At the the Boltzmann equation for a metal (r2SCAN, scaled by Ziman's formula, with PBEsol's spin-orbit correction) level, monoclinic SbTeSe$_4$ (P2/m) shows a phonon-limited resistivity at 77 K by Ziman's formula in r2SCAN, with any correction for spin-orbit coupling of 46.45 μΩ cm.

At the HSE06 hybrid DFT level, a fluorine-for-selenium substitution in monoclinic Ag$_2$Ga$_2$Te$_3$Se (C2) shows a transition level above valence band (+1/-1) of 0.87 eV and a transition level below conduction band (+1/-1) of 0.39 eV.

At the r2SCAN+U level, rhombohedral NiMn$_5$(PO$_4$)$_6$ (R3) shows an energy above hull of 61 meV/atom and a density of 3.56 g/cm³.

According to r2SCAN + SOC, rhombohedral AgBiIn$_4$S$_8$ (R3m) (remark: The undoped crystal's own electrons and holes change the coefficient by 10 μV/K or more up to 10¹⁸ per cm³ at 300 K, up to 10¹⁹ at 600 K and up to 10²⁰ at 900 K, and the second set's often at heavier doping and lower temperature too. Those values, of which some even have their sign reversed, hang on the gap, and on giving electrons and holes the same relaxation time. r2SCAN usually makes a gap too narrow. HSE06 gives these bands a gap of 0.66 eV) has a undoped Seebeck coefficient (300 K) of -336 μV/K, a undoped Seebeck coefficient (600 K) of -184 μV/K and a undoped Seebeck coefficient (900 K) of -146 μV/K.